Crystal & Space group & System & Functional & Remark & Result \\
\hline
CaFeSi2O6 & C2/c & - & r2SCAN+U & - & elastic tensor component C46 -7.2 GPa \\
Ba₂BiCa₂OP & I4mm & - & r2SCAN+rVV10 & - & cell volume per atom 28.3 Å³ per atom \\
radium cerium vanadium oxide RaCe₂VO₅ & Immm & - & HSE & - & computed smallest direct band-gap energy Eg,dir 1.29 eV \\
strontium rhodium antimonide Sr₂Rh₃Sb₂ & C2/m & - & r²SCAN & - & plasma frequency 2.95 eV; r.m.s. Fermi speed 3.82 ×10⁵ m/s; ρλ 25.1 ×10⁻¹⁶ Ω m²; smallest intraband plasma frequency 1.04 eV; highest plasma frequency ωp in any direction 3.77 eV; figure of merit ρλ along the optimal transport axis 15.9 ×10⁻¹⁶ Ω m² \\
La₃Cu₄Ga₇ intermetallic & C2/m & - & r²SCAN & - & La-5d N(EF) per eV per La atom 0.75; La-4f N(EF) per eV per La atom 0.084; Cu-3d N(EF) per eV per Cu atom 0.12; Ga-4s N(EF) per eV per Ga atom 0.040; Ga-4p N(EF) per eV per Ga atom 0.39 \\
Ba2MgAs2 & Cmc21 & As vacancy, site 4a at 0 0.44 0.8, in the growth that favours it most & r2SCAN+rVV10 with HSE06 band edges & - & formation energy at the VBM for charge state +2 -0.76 eV; formation energy at the VBM for charge state +1 -0.06 eV; formation energy at the VBM for charge state 0 1.38 eV \\
Sr₂CuZn₆Al intermetallic & R3̄m & - & r²SCAN & - & Im ε_inter at ħω = 0.5 eV 87; Im ε_inter at ħω = 0.75 eV 62; Im ε_inter at ħω = 1 eV 39; Im ε_inter at ħω = 1.25 eV 30; Im ε_inter at ħω = 1.5 eV 29; Im ε_inter at ħω = 2 eV 23 \\
VSe & P63/mmc & - & r2SCAN+rVV10 & - & computed smallest direct band-gap energy Eg,dir 1.42 eV \\
amorphous Al95La5 oxide & - & - & r2SCAN+rVV10 & a learned potential made the glass; this method failed its lab check; its conductivities tend to be low & thermal conductivity (Allen-Feldman, 100 K) 0.518 W/m-K; thermal conductivity (Allen-Feldman, 150 K) 0.833 W/m-K; thermal conductivity (Allen-Feldman, 200 K) 1.08 W/m-K; thermal conductivity (Allen-Feldman, 250 K) 1.27 W/m-K; thermal conductivity (Allen-Feldman, 400 K) 1.58 W/m-K; thermal conductivity (Allen-Feldman, 500 K) 1.68 W/m-K \\
MoO₅Sb & P1̄ & - & r2SCAN+rVV10 & - & mass density 5.67 g/cc; energy above the lowest-energy combination of other phases 29 meV/atom; E_coh 5.13 eV/atom \\
Zr3RhIrAuZn3 & P-6 & - & r²SCAN & - & elastic tensor component C11 233 GPa; elastic tensor component C12 115 GPa; elastic tensor component C13 128 GPa; elastic tensor component C33 166 GPa; elastic tensor component C44 70.4 GPa \\
BaCa₈Pd intermetallic & P3̄1m & - & r²SCAN & - & polarization-dependent reflectance difference (633 nm) 3 points; mean interband contribution to Im ε between 800 and 2500 nm 32.2; mean absorption cross section per unit volume of a small sphere in water at wavelengths from 700 to 1350 nm 6.1 μm² per μm³; mean absorption cross section per unit volume of a small sphere in water at wavelengths from 400 to 700 nm 67.5 μm² per μm³ \\
a-ZrO₂ covered by Ru₃Tc & - & - & r2SCAN with HSE06 band edges & a learned potential made the glass; doubtful & Schottky barrier Φp 3.534 eV \\
Zr₄MoIn₃ intermetallic & P4/mmm & - & r²SCAN & - & reflectivity for light of wavelength 450 nm 52 %; reflectivity for light of wavelength 550 nm 53 %; reflectivity for light of wavelength 633 nm 53 %; reflectivity for light of wavelength 650 nm 53 % \\
L12 Rh₃Ta & Pm3̄m & -2.4% uniaxial deformation along [001] & r²SCAN & - & frequency of the lowest Γ-point optical mode (negative values denote imaginary frequencies) 124.3 cm^-1 \\
yttrium manganese arsenide YMn₆As₄ & P6̄m2 & - & r²SCAN & - & NN Mn–As separation 2.49 angstrom; NN Y–As separation 2.98 angstrom \\
Sc4NiPt5 & C2/m & - & r²SCAN & - & bulk elastic modulus 149 GPa \\
In2CrMnO6 & P1 & P substituting for O (site 4 of 6), 1 in 18 & GGA-PBEsol & - & total magnetization of the cell 20 μ_B; highest spin magnetic moment among all atomic sites 3.416 μ_B \\
CaMg₃La₂ intermetallic & P4/mmm & - & optPBE-vdW & - & E_form -0.11 eV/atom \\
MnP-type palladium monosilicide & Pnma & tin incorporated on the silicon sublattice, 1 out of 16 & MS-PBEl & - & electronic density of states near the Fermi level (within about 0.4 eV) 0.272 states/eV per atom \\
amorphous Al2O3 & - & Pd on Al's site, mean over sites & HSE & this method missed its lab check; a learned potential made the glass & E_vert(+1→0) referenced to the valence band maximum 2.65 eV; energy separation from the vertical +1 → 0 level up to the conduction band edge 2.82 eV; E_vert(0→+1) referenced to the valence band maximum -0.05 eV; energy separation from the vertical 0 → +1 level up to the conduction band edge 5.53 eV; E_vert(0→-1) referenced to the valence band maximum 3.81 eV; energy separation from the vertical 0 → -1 level up to the conduction band edge 1.65 eV \\
Sr2CaSnH2 & Cmcm & - & r2SCAN+rVV10 & - & Vzz at the Sr nucleus 5.66 ×10²¹ V/m²; ηQ(Sr) 0.37; Sr NQCC (absolute value) 41.8 MHz; highest Sr NQR frequency 6.88 MHz; Vzz at the Ca nucleus 1.80 ×10²¹ V/m²; ηQ(Ca) 0.83 \\
YPd2Cu2Ag & Imm2 & - & r²SCAN & - & resistivity–mean free path product along the worst axis 23.3 ×10⁻¹⁶ Ω m² \\
orthorhombic sodium tantalum oxide & Pnma & - & GGA-PBEsol & - & E − E(Fd3̄m) -98.60 meV/atom \\
calcium bismuth iron oxide CaBiFeO₅ & P2₁/c & - & r2SCAN+U & - & max. atomic-sphere spin moment ms 3.83 μ_B; splitting between spin-up and spin-down bands averaged over the top 1 eV of filled states 0.011 eV; average spin splitting within 1 eV above the conduction band minimum 0.039 eV; total energy of the lowest non-AM ordering minus that of the lowest AM ordering 0.1 meV per magnetic atom \\
ScPd₂Zn intermetallic & P4/mmm & - & r²SCAN & - & elastic tensor component C11 168 GPa; elastic tensor component C12 136 GPa; elastic tensor component C13 91.1 GPa; elastic tensor component C33 254 GPa; elastic tensor component C44 47.5 GPa; elastic tensor component C66 83.3 GPa \\
Co₂CrAl intermetallic & P4/mmm & - & r²SCAN & - & cell volume per atom 11.4 Å³ per atom \\
La2MnAlS6 & P21/c & - & r²SCAN & - & elastic tensor component C46 1.6 GPa \\
CuPt-type AgPt & - & - & r²SCAN & - & lightness in the CIE L*a*b* color space 82; CIE 1976 a* coordinate 2; yellowness (b*) 8; CIELAB chroma 8 \\
α-nickel(II) pyrophosphate & - & temp. 300 K & r2SCAN+U & - & κ_lat (a axis) 6.3 W/m-K; b-axis lattice thermal conductivity 4.8 W/m-K; κL along c 5.9 W/m-K \\
aluminium chloride (AlCl₃) & Fddd & - & HSE & - & computed smallest direct band-gap energy Eg,dir 6.53 eV \\
kesterite BeCu₂Se₄Sn & - & copper-on-tin antisite & HSE & further charges may be stable & charge-state transition level (0/−) referenced to the VBM 0.32 eV; charge-state transition level (0/−) under the CBM 0.88 eV; charge-state transition level (−/2−) referenced to the VBM 0.81 eV; charge-state transition level (−/2−) under the CBM 0.39 eV \\